Computed values

## Fm-3m Cu(110) on I4/m XeIF7(112), fit 4
r2SCAN+rVV10 with HSE06 band edges results
remark: this method failed a lab check: a barrier's change between two metals on one substrate
electron barrier: 1.22 eV
hole barrier: 3.47 eV

## Cu₁₁Sb₃ (Amm2)
DFT-r2SCAN results
remark: metallic, and in good metals electrons carry most of the heat
bulk over shear modulus: 3.15
longitudinal sound speed: 4.32 km/s
transverse sound speed: 2.04 km/s
mean sound speed: 2.30 km/s
Debye temperature: 284 K
minimum lattice thermal conductivity: 0.81 W/(m K)

## anatase hafnium oxide, at 6 GPa
PET-OMAD-S (machine-learned potential) results
remark: without LO-TO splitting
top optical phonon: 671 cm-1
experiment: HfO2 (monoclinic, P21/c) at ambient pressure: highest zone-centre phonon 774 cm⁻¹ (highest Raman-active mode, Raman spectroscopy)

## Co₃TeO₈ (P6₃mc)
r2SCAN+U results
energy above hull: 88 meV/atom
density: 5.86 g/cm³
formation energy with spin-orbit coupling: -1.046 eV/atom

## cubic zinc sulfide, silver-vacancy pair (Ag_Zn–V_Zn)
DFT-r2SCAN results
remark: Ag_Zn–v_Zn can rearrange into a lower defect
transition level above valence band (-1/-2): 0.72 eV
transition level above valence band (-2/-3): 1.52 eV

## Fe₅B₂ (C2/c), double counting: fixed, bands: pbesol, kelvin: 600
PBEsol+DMFT at 600 K with a fixed double counting results
magnetic ions' share of the states at the poorer edge of the gap by DMFT, taken as 0 if there is no gap or a wide band sets it: 0.00 %

## Pd₈Ag₂Al (C2/m)
DFT-r2SCAN results
colour CIELAB (L*): 83
colour CIELAB (a*): 0.00
colour CIELAB (b*): 4
colour CIELAB (C*): 4

## GaAsSb (81.25% Sb)/GaSb interface grown on GaAs₀.₁₈₇₅Sb₀.₈₁₂₅(110)
HSE06 + SOC results
electron barrier from the first layer into the second: 0.282 eV
hole barrier from the first layer into the second: -0.169 eV
computed first layer's gap: 0.544 eV
computed second layer's gap: 0.657 eV

## Ge2Si3 (R-3m)
BEEF-vdW results
energy of formation: 0.03 eV/atom

## Hf₂Co₃Ga₄ (Fmmm)
DFT-r2SCAN results
mean Bader basin volume (Hf): 14.3 Å³
mean Bader basin volume (Co): 13.0 Å³
mean Bader basin volume (Ga): 15.7 Å³

## Al₆N₅As (R3)
TASK results
hole mass (harmonic mean over directions): 0.815 m_e

## hexagonal BN(0001)/Ag(111)
r2SCAN+rVV10 results
remark: an idealized interface; this method failed its lab check
inverse interface capacitance with frozen ions: 2.3 m²/F
added equivalent oxide thickness with frozen ions: 0.8 Å